Computed values

Within HSE06, BeBrCl (#46) is found to have a computed least direct gap of 7.07 eV and a computed band gap with spin-orbit coupling of 7.01 eV. Within HSE06, Zn2CuSeO6 (#15) is found to have a computed least direct gap of 2.78 eV. Within HSE06, rubidium hexafluorobromate (#166) is found to have a computed least direct gap of 5.20 eV, a computed band gap with spin-orbit coupling of 4.93 eV and a computed least direct gap with spin-orbit coupling of 4.96 eV. Within HSE06, UTa2O8 (uranium tantalum oxide) (#12) is found to have a computed least direct gap of 4.06 eV, a computed band gap with spin-orbit coupling of 3.81 eV and a computed least direct gap with spin-orbit coupling of 3.86 eV.